Simulation summary

According to r²SCAN, pyrite-type copper ditelluride has a C11 of 77.0 GPa, a C12 of 43.5 GPa and a C44 of 27.1 GPa. According to r²SCAN, B₃C₂Nb₄ [Cmcm] has a R(450 nm) of 57 %, a R(550 nm) of 64 %, a R(633 nm) of 58 % and a R(650 nm) of 58 %. At the PET-OMat-S (machine-learned potential) level, PRbZn [P6̄m2] shows a wavenumber of the lowest-lying optical phonon at the Brillouin zone centre (negative if imaginary) of 70.26 cm^-1, a direction-averaged lattice contribution to the thermal conductivity at room temperature of 3.807 W/(m·K), a κ_L (⊥ c, 300 K) of 4.877 W/(m·K), a lattice thermal conductivity in the c direction at room temperature of 1.668 W/(m·K) and an average lattice thermal conductivity of the isotopically pure crystal at room temperature of 3.956 W/(m·K). At the r2SCAN+U+rVV10 level, KTlFe2Br8 [P-1] shows a magnitude of the Fe spin magnetic moment with spin-orbit coupling of 3.88 μB. According to r2SCAN+U, SrLaTiO4 [Aem2] has an average Bader charge of Sr of 1.58 e, an average Bader charge of La of 2.07 e, an average Bader charge of Ti of 2.03 e and an average Bader charge of O of -1.42 e. According to r²SCAN, B₂CaCeO₆ [R3̄] has a basal-plane hole effective mass of 5.7 m_e and a m*_h,∥c of 6.1 m_e. At the r2SCAN with spin–orbit coupling level, electrons as charge carriers in GeNb₂O₆ [C2/c] shows a thermopower at 900 K for a doping level of 1e+18 cm⁻³ of -796 uV/K, a thermopower at 900 K for a doping level of 1e+19 cm⁻³ of -598 uV/K, a thermopower at 900 K for a doping level of 1e+20 cm⁻³ of -400 uV/K and a thermopower at 900 K for a doping level of 1e+21 cm⁻³ of -205 uV/K. According to r²SCAN, AuMg₂Ni₂Zn₅ [P4/mbm] has a DOS at E_F with SOC of 0.34 per eV per atom. At the r²SCAN level, ClO₄Sb₃ [P2/c] (300 K) shows a 50% quantile of the κ_L-weighted phonon frequency distribution of 43 cm^-1 and a 90% quantile of the κ_L-weighted phonon frequency distribution of 287 cm^-1. At the r²SCAN level, titanite-type CaO₅Si₂(100) surface [C2/c] (terminated by O over O and CaSi₂O) shows a surface energy γ of 0.6 J m⁻². At the r2SCAN with spin–orbit coupling level, C18H16FN [P-1] shows a hole-band spin splitting of 0.00 meV, a valence-band spin-splitting constant of 0.00 eV Å, a conduction-electron spin splitting of 0.00 meV and a conduction-band spin-splitting coefficient α of 0.00 eV Å. At the r²SCAN level, AlHO₄Si phase Egg(101̄) surface (terminated by O over H) shows a theoretical surface bandgap E_g of 5.87 eV. At the r²SCAN level, Zr2Ni9Zn [P4/mmm] shows a magnitude of the Zn quadrupole coupling constant of 0.891 MHz and a maximum zinc nuclear quadrupole resonance (NQR) frequency of 0.267 MHz. At the r²SCAN level, Ga₃GeNb₁₂ [Pmmm] shows a 4d orbital population per Nb atom (occupied states) of 4.3, a barycentre of the filled part of the Nb 4d band referenced to the Fermi energy of -1.91 eV, a 4s orbital population per Ga atom (occupied states) of 1.0, a barycentre of the filled part of the Ga 4s band referenced to the Fermi energy of -7.08 eV, a 4p orbital population per Ga atom (occupied states) of 2.3 and a barycentre of the filled part of the Ga 4p band referenced to the Fermi energy of -2.67 eV. According to r²SCAN, Al₃Pd₂Sc₂ [C2/m] has a C11 of 154 GPa, a C12 of 84.9 GPa, a C13 of 79.8 GPa, a C22 of 200 GPa, a C23 of 89.1 GPa and a C33 of 180 GPa. At the r²SCAN level, Ba₂O₆TcY [Fm3̄m] shows an average volume per atom of 15 Å3/atom. According to r²SCAN, AgSe₂Tm [P2₁2₁2₁] has a high-frequency relative permittivity of 7.65, a phonon contribution to the static permittivity of 8.72, a n of 2.77, a linear birefringence of 0.127, an electronic zero-frequency reflectivity R(0) of 0.220 and an optical polarizability of 15.9 Å³ per formula unit. According to r²SCAN, Sc8P3Se4S [R-3m] has an unscreened free-carrier plasma energy ħω_p of 3.83 eV, a lowest principal unscreened plasma frequency of 3.06 eV, a first (lowest) plasmon energy of 18.32 eV, a percentage of solar radiation absorbed by an opaque slab of 56 %, a visible light transmittance of a 10 nm film of 62 % and a hyperbolic window width of 0.30 eV. At the r2SCAN+rVV10 level, BiCs₅F₂O₄ [Amm2] shows a hole effective mass along a of 1.4 m_e and a hole mass along the b-axis of 43 m_e. According to r²SCAN, Ir₇Sn₆Y₄ [Im3̄m] has a 5p orbital population per Sn atom (occupied states) of 2.8 and a barycentre of the filled part of the Sn 5p band referenced to the Fermi energy of -3.45 eV. According to r²SCAN, the 121Sb Mössbauer spectrum of Ba2PmSbO6 [Fm-3m] has a Sb isomer shift relative to InSb of 8.33 mm/s and an electric quadrupole interaction parameter eQV_zz for antimony of 0.00 mm/s. According to WC, As₆In₇P [R3m] (under 4 GPa) (remark: doubtful: the gap is so narrow that the bands may be crossed or inverted) has a theoretical energy gap of 0.1 eV. At the r2SCAN+U+rVV10 shifted to the HSE06 gap level, BiCl₆TlV [P3̄1c] shows a RI (long-wavelength limit) of 1.95, a high-frequency relative permittivity of 3.80, a n(589 nm) of 2.01, a Δn (long-wavelength limit) of 0.035, a Δn at 589 nm of 0.040 and a constringence of 19. At the r2SCAN+U+rVV10 level, Cl₆NiRa₂ [Fm3̄m] shows an average Bader charge of Ra of 1.67 e, an average Bader charge of Ni of 1.14 e and an average Bader charge of Cl of -0.75 e. At the r²SCAN level, La3Ni4Sn2 [C2/m] (remark: metallic, and in good metals electrons carry most of the heat) shows a ratio of bulk to shear moduli (K/G) of 3.53, a longitudinal wave speed c_L of 3.84 km/s, a shear wave velocity of 1.74 km/s, a Debye sound velocity v_D of 1.96 km/s, a Debye temp. of 210 K and a lower limit of lattice thermal conductivity of 0.53 W/(m·K). At the r²SCAN level, Ba₄SrZn [P4/mmm] shows a plasma frequency of 1.80 eV, an RMS Fermi velocity of 3.49 ×10⁵ m/s, a product of resistivity and mean free path of 58.3 ×10⁻¹⁶ Ω m², a minimum plasma energy ħω_p of 0.48 eV, a largest principal plasma frequency of 2.18 eV and a resistivity–mean free path product along the best axis of 40.4 ×10⁻¹⁶ Ω m². At the r²SCAN level, ZnTl2Se4 [I-4] shows an average electron effective mass of 0.08 m_e. According to GGA-PBEsol, Zn_Mg in barium magnesium fluoride [Cmc2₁] (substituted fraction x = 1/4) has a substitution energy of 3.7 eV. According to r2SCAN+rVV10, Ag₂HgSe₂SiTe₂(001) surface [C2] (terminated by half a layer of Hg over Te) has a surface energy averaged over both terminations of 0.37 J m⁻² and an average of the principal surface stresses (mean of both faces, tension positive) of 0.1 N/m. At the r2SCAN with HSE06 band edges level, V_Y in yttrium scandate [P6₃cm] (4b site (1/3, 2/3, 0.04)) shows an emission FWHM at room temperature for electron capture in charge state -2 of 0.68 eV. According to r2SCAN+rVV10, Ca₃Ga₂Sb₄ [Pnnm] has an electronic density of states at the Fermi level N(E_F) of 0.015 per eV per atom. At the mTASK level, AsP₇Sr₅ [Cm] shows an average electron effective mass of 0.64 m_e.